DFT results

With the RPA on a reaction (on r2SCAN's orbitals), we obtain for Ga$_2$GeSe (space group I-42d) an energy released by reactive uptake of O$_2$ in the random-phase approximation of 7.13 eV per molecule.